First-principles data

Within PBEsol, ordered Al0.375In0.625P (No. 12) is found to have a volume of the conventional unit cell of 610.4 Å³, a number of atoms in the cell of 32 and a volume per atom of 19.08 Å³.